Calculated properties

Compound	Symmetry	Theory	Cell volume [Å³]	Number of formula units Z
Cd5S4Se	Cm, monoclinic	DFT (PBEsol)	509.1	2